Computed values

Crystal; Space group; Case; Method; Remark; Result
monoclinic HfO₂; -; Fᵢ-Nb(Hf) complex; HSE06 hybrid DFT; "Nb_Hf–F_i can rearrange into a lower defect; shallow levels aren't counted"; "highest stable charge 1 e; lowest stable charge -2 e"
monoclinic ZrO₂; P2₁/c, No. 14; In(Zr); HSE06 hybrid DFT; "the host may rearrange around In_Zr(+1); shallow levels aren't counted"; highest stable charge 1 e
α-quartz SiO₂; -; Mg(Si)-C(O) complex; HSE06 hybrid DFT; "C_O–Mg_Si(+2) has rearranged away from the named sites; C_O–Mg_Si(+2) may not be converged; shallow levels aren't counted"; highest stable charge 2 e
2H-WSe₂; -; Va(Se)-Re(W) complex; HSE06 hybrid DFT; shallow levels aren't counted; "highest stable charge 1 e; lowest stable charge -1 e"